DFT results

Calculations on half-Heusler RhSbTi (F-43m) with PET-OMAD-S (machine-learned potential) yield a lowest optical phonon at the zone centre (negative if imaginary) of 205.0 cm⁻¹, a mean linear thermal expansion coefficient at 300 K of 8.812 10⁻⁶/K, a mean Grüneisen parameter at 300 K of 1.770, a heat capacity at constant pressure at 300 K of 70.92 J/(mol K) and an entropy at 298.15 K of 93.87 J/(mol K).

Calculations on cubic SiTc (P2_13) with PET-OMAD-S (machine-learned potential) yield a lowest optical phonon at the zone centre (negative if imaginary) of 127.1 cm⁻¹, a mean linear thermal expansion coefficient at 300 K of 6.966 10⁻⁶/K, a mean Grüneisen parameter at 300 K of 1.744, a heat capacity at constant pressure at 300 K of 44.10 J/(mol K) and an entropy at 298.15 K of 47.94 J/(mol K).

With PBEsol, we obtain for tetragonal LiRbSe (P4/nmm) a lowest optical phonon at the zone centre (negative if imaginary) of 68.27 cm⁻¹, a mean linear thermal expansion coefficient at 300 K of 28.59 10⁻⁶/K, a thermal expansion coefficient across the c axis at 300 K of 29.78 10⁻⁶/K, a thermal expansion coefficient along the c axis at 300 K of 26.21 10⁻⁶/K, a mean Grüneisen parameter at 300 K of 1.354 and a heat capacity at constant pressure at 300 K of 72.51 J/(mol K).

Calculations on cubic Cu2HfIn (Fm-3m) with PBEsol yield a lowest optical phonon at the zone centre (negative if imaginary) of 141.3 cm⁻¹, a mean linear thermal expansion coefficient at 300 K of 12.02 10⁻⁶/K, a mean Grüneisen parameter at 300 K of 1.947, a heat capacity at constant pressure at 300 K of 99.20 J/(mol K) and an entropy at 298.15 K of 155.44 J/(mol K).

With PET-OMAD-S (machine-learned potential), we obtain for chalcopyrite AsGa2P a lowest optical phonon at the zone centre (negative if imaginary) of 77.26 cm⁻¹, a mean linear thermal expansion coefficient at 300 K of 3.941 10⁻⁶/K, a mean Grüneisen parameter at 300 K of 0.475, a heat capacity at constant pressure at 300 K of 90.72 J/(mol K) and an entropy at 298.15 K of 121.92 J/(mol K). In experiments on GaP0.5As0.5 (alloy, F-43m), the linear thermal expansion coefficient is 5.91 10⁻⁶/K (lattice constant measurements).

Calculations on tetragonal CaCu2Si2 (I4/mmm) with PET-OMAD-S (machine-learned potential) yield a lowest optical phonon at the zone centre (negative if imaginary) of 120.6 cm⁻¹, a mean linear thermal expansion coefficient at 300 K of 14.09 10⁻⁶/K, a mean Grüneisen parameter at 300 K of 1.698, a heat capacity at constant pressure at 300 K of 115.05 J/(mol K) and an entropy at 298.15 K of 139.75 J/(mol K).

With PBEsol, we obtain for cubic GaLi2Pt (F-43m) a lowest optical phonon at the zone centre (negative if imaginary) of 155.2 cm⁻¹, a mean linear thermal expansion coefficient at 300 K of 15.54 10⁻⁶/K, a mean Grüneisen parameter at 300 K of 1.600, a heat capacity at constant pressure at 300 K of 89.72 J/(mol K) and an entropy at 298.15 K of 113.36 J/(mol K).

Calculations on tetragonal C2NbTi (P4/mmm) with PBEsol yield a lowest optical phonon at the zone centre (negative if imaginary) of 264.2 cm⁻¹, a mean linear thermal expansion coefficient at 300 K of 5.474 10⁻⁶/K, a thermal expansion coefficient across the c axis at 300 K of 5.475 10⁻⁶/K, a thermal expansion coefficient along the c axis at 300 K of 5.472 10⁻⁶/K, a mean Grüneisen parameter at 300 K of 1.715 and a heat capacity at constant pressure at 300 K of 72.24 J/(mol K).